Computed values

| formula | symmetry | functional | result |
|---|---|---|---|
| PbBr6 | I4/mmm, No. 139 | DFT-r2SCAN | unit-cell volume 508.2 Å³; number of atoms in the cell 14 |
| Al5P2As3 | R3m, No. 160 | PBE+D3(BJ) | unit-cell volume (hexagonal axes) 654.5 Å³; number of formula units Z 3 |
| LaIr3 | R-3m | DFT-r2SCAN | unit cell volume (hexagonal axes, 36 atoms) 667.4 Å³ |
| MgRh5In4 | P4/mmm, No. 123 | DFT-r2SCAN | volume of the conventional unit cell 161.1 Å³; number of atoms in the cell 10 |
| anti-CdCl2-type yttrium hypocarbide | - | optPBE-vdW | unit cell volume (hexagonal axes) 207.0 Å³; number of formula units Z 3; volume per atom 23.00 Å³ |
| La2YCd | P4/mmm | HSE12+SOC | unit-cell volume 129.4 Å³; number of formula units Z 1; volume per atom 32.36 Å³ |
| Al3PAs2 | P3m1 | DFT-PBEsol | unit cell volume 132.7 Å³; number of atoms in the cell 6; volume per atom 22.12 Å³ |
| NiVTe4 | P2/m, No. 10 | r²SCAN+rVV10 | unit-cell volume (6 atoms) 148.0 Å³ |